α-GaN, nearest-neighbor Sn_Ga–F_i pair | HSE06 hybrid DFT (remark: F_i can rearrange into a lower defect) | binding energy (Sn_Ga^{1+} + F_i^{0} ⇌ (Sn_Ga–F_i)^{1+}, isolated defects minus complex) 0.31 eV | binding energy (Sn_Ga^{1+} + F_i^{1-} ⇌ (Sn_Ga–F_i)^{0}, isolated defects minus complex) 0.80 eV
alpha-Al2O3 (R-3c), N on O's site next to interstitial Cu | HSE06 hybrid DFT (remark: the host may rearrange around N_O–Cu_i(-2); the host may rearrange around Cu_i(-1)) | binding energy (N_O^{1-} + Cu_i^{1-} ⇌ (N_O–Cu_i)^{2-}, isolated defects minus complex) 0.28 eV
h-BN (P63/mmc), C on B's site next to a vacancy of B | r2SCAN meta-GGA (remark: v_B can rearrange into a lower defect) | binding energy (C_B^{1+} + V_B^{1-} ⇌ (C_B–V_B)^{0}, isolated defects minus complex) 1.60 eV | binding energy (C_B^{0} + V_B^{1-} ⇌ (C_B–V_B)^{1-}, isolated defects minus complex) 2.56 eV | binding energy (C_B^{0} + V_B^{2-} ⇌ (C_B–V_B)^{2-}, isolated defects minus complex) 2.33 eV
monoclinic ZrO2 (P21/c), Cl on O's site next to Nb on Zr's site | HSE06 hybrid DFT (remark: the host may rearrange around Cl_O(+3)) | binding energy (Cl_O^{3+} + Nb_Zr^{1+} ⇌ (Cl_O–Nb_Zr)^{4+}, isolated defects minus complex) -0.45 eV